| crystal | symmetry | theory | result |
|---|---|---|---|
| TaNb5C6 | P-6 | SevenNet-0 (machine-learned potential) | unit-cell volume (12 atoms) 148.1 Å³ |
| rhombohedral In₄Ga₃N₆Sb | R3m, no. 160 | PBEsol | unit-cell volume (hexagonal axes) 667.4 Å³; number of atoms in the cell 42; volume per atom 15.89 Å³ |
| trigonal Ba₂SrS₃ | P-3m1, no. 164 | PET-OMat-S (machine-learned potential) | unit-cell volume 190.0 Å³; number of formula units Z 1 |
| La5Si | Cmmm | r²SCAN+D3(BJ)-ATM | unit-cell volume (12 atoms) 371.7 Å³ |
| alpha-quartz germanium oxide | P3₁21, no. 152 | r²SCAN+U | unit-cell volume 122.3 Å³; number of atoms in the cell 9; volume per atom 13.59 Å³ |
| Pd8Al2Sn | C2/m | r2SCAN | unit-cell volume 333.5 Å³; number of formula units Z 2 |
| famatinite InGa₃As₄ | - | r²SCAN+rVV10 | unit-cell volume (16 atoms) 380.8 Å³ |
| tetragonal Y₂VAsO₈ | I-4m2, no. 119 | LDA | unit-cell volume (Z = 2) 304.5 Å³; volume per atom 12.69 Å³ |